- half-Heusler ErPdBi: revPBE+D3 enthalpy of formation -0.90 eV atom⁻¹
- Rb2Li2HfSe4 (C222): optB86b-vdW (remark: doubtful: it includes the strain energy of another functional's geometry) enthalpy of formation -1.34 eV atom⁻¹
- Hf10Ge4Si8SbTe (Pmmn): r2SCAN enthalpy of formation -0.72 eV atom⁻¹
- Pd2CuSn4 (C2/m): PBEsol enthalpy of formation -0.31 eV atom⁻¹